1. (100)-oriented Pa3C4 surface (I-43d): r2SCAN work function 2.5 eV
2. KNa11 (P6/mmm): r2SCAN width of the hyperbolic region 0.00 eV, average interband ε₂ between 800 and 2500 nm 2.1
3. ZnMgO2 (Pmc21), V_{Zn}, Δμ at the growth limit of lowest defect ΔHf: r²SCAN with HSE06 band edges (remark: further charges may be stable) defect formation energy of the -1 charge state for EF at the valence band edge 5.80 eV, defect formation energy of the -2 charge state for EF at the valence band edge 8.13 eV
4. Pt5MgAs (P4/mmm): r2SCAN average linear thermal expansion coefficient at 1000 K 10.4 ppm/°C, average linear thermal expansion coefficient at 1300 K 10.4 ppm/°C
5. ZnSnF6(01-12) [R-3] on a ZrO2(210) [Pca21] substrate: r²SCAN+rVV10 with HSE06 band edges ΔEv (ZnSnF6 relative to ZrO2) -2.56 eV, ΔEc (ZnSnF6 relative to ZrO2) -1.73 eV
6. Mg2AsN3 (Cmc21), (110) surface, ending in N over MgAsN, from the bulk band edges: HSE06 E_vac − E_VBM 6.4 eV
7. TaAs(001) [I41md] grown on Cu(100) [Fm-3m]: r²SCAN+rVV10 d_min (film–substrate) 2.41 Å
8. Hf5CaN6 (C2/m): r2SCAN enthalpy of formation -1.9 eV atom⁻¹
9. PdCdCs2Cl6 (I4/mmm): r²SCAN+rVV10 effective hole mass parallel to the ab plane 1.8 m0, hole effective mass along the c axis 0.85 m0
10. (115)-oriented Sn4AgPd15 surface (P4/mmm): r2SCAN surface energy 1.2 J/m2
11. Mo4WSi3 (I4/mcm), [100]–[001] shear strain: +0.75%: PET-OMat-S (machine-learned potential) strain energy Es 0.249 meV per atom, shear stress 0.738 GPa
12. orthorhombic ZrCaO3, Li_{Ca}: r²SCAN with HSE06 band edges number of singly occupied orbitals in the +1 charge state 0.00, number of singly occupied orbitals in the 0 charge state 1, number of singly occupied orbitals in the -1 charge state 0.00